Calculated properties

According to DFT (r2SCAN), K3NaMg2F9 (space group P-3m1) has a μ_0M of 0.057 T and a spin polarization ratio at the Fermi level of -100 %.